Calculated properties

crystal; symmetry; system; theory; remark; result
TaNb14Pd; Cmmm; -; DFT-r2SCAN; -; bulk modulus K 180 GPa
Mn2FeGaO6; P1; -; r2SCAN+U; -; "F_vib including zero-point energy at 50 K 67 meV/atom; F_vib including zero-point energy at 100 K 66 meV/atom; F_vib including zero-point energy at 200 K 59 meV/atom; F_vib including zero-point energy at 298 K 45 meV/atom; F_vib including zero-point energy at 600 K -34 meV/atom; F_vib including zero-point energy at 1000 K -195 meV/atom"
ordered Cs0.5Li0.5Te0.5Se0.5; P3m1; -; rSCAN; -; average electron effective mass 0.39 m0
Na4OBr2; I4/mmm; electrons; r2SCAN + spin-orbit coupling; -; "(PF/τ)_max (300 K) 2.4 ×10¹⁰ W/(m K² s); (PF/τ)_max (600 K) 6.7 ×10¹⁰ W/(m K² s); (PF/τ)_max (900 K) 12 ×10¹⁰ W/(m K² s)"
Ti2VSi2; P4/mbm; +0.5% uniaxial strain parallel to [110]; MACE-MPA-0 (machine-learned potential); -; "strain-induced change in total energy 0.271 meV/atom; uniaxial normal stress (compression negative) 1.166 GPa"
Y2Pt6P; R-3m; -; DFT-r2SCAN; -; "free-carrier plasma energy without interband screening 4.52 eV; lowest of the three principal unscreened plasma energies 3.95 eV; quasi-static Q_LSPR (−ε_1/ε_2) at 633 nm 0.17; solar absorptance at zero transmittance 38 %; fraction of daylight transmitted by a 10-nm-thick film 20 %; spectral width of the hyperbolic regime 0.00 eV"
NiRuGaAl; Pmmm; -; DFT-r2SCAN; -; "3d orbital population per Ni atom (occupied states) 8.9; occupied Ni 3d band center relative to the Fermi level -2.37 eV; 4d orbital population per Ru atom (occupied states) 7.6; occupied Ru 4d band center relative to the Fermi level -2.97 eV; 4s orbital population per Ga atom (occupied states) 1.0; occupied Ga 4s band center relative to the Fermi level -8.21 eV"
Tl2TeCl4IBr; I4; -; DFT-HSE06; -; E_f -0.75 eV atom⁻¹
Ba8PdZn2; C2/m; -; DFT-r2SCAN; -; maximum local spin magnetic moment μ_spin within a sphere 0.10 μ_B
Zr3C2As2; R-3m; -; DFT-r2SCAN; -; V/N 15.8 Å^3/atom
URh2Zn20; Fd-3m; -; DFT-r2SCAN; -; theoretical density 8.34 g/cc
Sc5Zn3; P4/mmm; -; DFT-r2SCAN; -; D(E_F) 0.68 per eV per atom
PaAs(100) with a TbAs(100) overlayer; -; -; r2SCAN+rVV10; -; "work of separation W_sep 2.20 J m-2; smallest cross-interface atomic separation 2.88 angstrom; work function difference (TbAs minus PaAs) 0.674 eV"
YO(OH); P21/m; CB electrons; HSE06 + spin-orbit coupling; -; "(PF/τ)_max (300 K) 3.2 ×10¹⁰ W/(m K² s); (PF/τ)_max (600 K) 14 ×10¹⁰ W/(m K² s); (PF/τ)_max (900 K) 29 ×10¹⁰ W/(m K² s)"
CuC10N2H8Br4; P-1; -; r2SCAN+rVV10 shifted to the HSE06 gap; -; "direct-transition absorption onset at α = 1 × 10⁴ cm⁻¹ 3.29 eV; calculated absorption threshold measured from the band-gap energy 0.48 eV; direct-transition absorption onset at α = 10 × 10⁴ cm⁻¹ 4.02 eV; direct-transition absorption coefficient α(589 nm) 0.00 per μm; ideal solar cell efficiency for a 0.5 μm thick absorber with direct absorption only 1.6 %"
Cs2B12H12; Fm-3; valence-band holes; HSE06 + spin-orbit coupling; The holes are so heavy that they may hop rather than move in bands, which the calculation assumes; "600 K Seebeck coefficient when doped to 1e+18 carriers per cubic centimeter 929 μV K⁻¹; 600 K Seebeck coefficient when doped to 1e+19 carriers per cubic centimeter 731 μV K⁻¹; 600 K Seebeck coefficient when doped to 1e+20 carriers per cubic centimeter 533 μV K⁻¹; 600 K Seebeck coefficient when doped to 1e+21 carriers per cubic centimeter 335 μV K⁻¹"